DFT results

Within rev-vdW-DF2, LaPdSiGe in Amm2 is found to have a DOS within ~0.4 eV of EF of 0.408 states/eV per atom.
Within DFT (r2SCAN), CuAu4Ge in C2/m is found to have a reflectivity at 450 nm of 62 %, a reflectivity at 550 nm of 65 %, a reflectivity at 633 nm of 67 % and a reflectivity at 650 nm of 68 %.
Within r²SCAN+rVV10, ilmenite-type TlSbO3 is found to have a hole effective mass in the ab plane of 0.99 mₑ and a hole mass parallel to the c-axis of 0.70 mₑ.
Within DFT (r2SCAN), Pr3Si2S8I in C2/c is found to have a distance between the nearest silicon and sulfur atoms of 2.11 Å, a distance between the nearest praseodymium and sulfur atoms of 2.92 Å and a distance between the nearest praseodymium and iodine atoms of 3.29 Å.